## titanium dioxide(B) in C2/m, monoclinic
Buckingham (force field) results
cell volume V: 286.5 Å³
number of formula units Z: 8
volume per atom: 11.94 Å³

## La4TlKO4Te3 in Cmmm, orthorhombic
r²SCAN results
cell volume V (52 atoms): 1312 Å³

## WLiNaO4 in R3, rhombohedral
MACE-MPA-0 (machine-learned potential) results
cell volume V (hexagonal axes, 126 atoms): 2110 Å³
volume per atom: 16.74 Å³

## Rb3HgNp2O9 in P-3m1
r²SCAN results
cell volume V (Z = 1): 241.9 Å³

## Ni20B6Sn3 in Fm-3m, cubic
r²SCAN results
cell volume V (116 atoms): 1186 Å³
volume per atom: 10.22 Å³

## NbLi2AsO6 in R-3, rhombohedral
GGA-PBEsol results
cell volume V (hexagonal axes, Z = 3): 287.4 Å³

## NiCo2Fe3 in P-3m1, trigonal
SevenNet-0 (machine-learned potential) results
cell volume V (6 atoms): 69.56 Å³
volume per atom: 11.59 Å³

## In2Al3P4Sb in Cm
MACE-MPA-0 (machine-learned potential) results
cell volume V: 486.7 Å³
number of atoms in the cell: 20